First-principles data

GGA-PBEsol run on orthorhombic Gd2MnNi2 (space group Immm) finished: polycrystalline longitudinal elastic wave velocity vl = 3.668 km/s, polycrystalline transverse sound velocity = 1.641 km/s, Debye temperature from elastic wave velocities = 211.4 K
GGA-PBEsol run on cubic ordered Ba0.5Ca0.5Y2O4 (space group F-43m) finished: polycrystalline longitudinal elastic wave velocity vl = 5.921 km/s, polycrystalline transverse sound velocity = 2.869 km/s, Debye temperature from elastic wave velocities = 377.8 K
HSE12s run on rhombohedral CrMo3Ru2 (space group R-3m) finished: polycrystalline longitudinal elastic wave velocity vl = 6.517 km/s, polycrystalline transverse sound velocity = 3.414 km/s, Debye temperature from elastic wave velocities = 468.9 K
GGA-PBEsol run on rhombohedral AgRhS2 (space group R3m) finished: polycrystalline longitudinal elastic wave velocity vl = 4.804 km/s, polycrystalline transverse sound velocity = 2.201 km/s, Debye temperature from elastic wave velocities = 284.1 K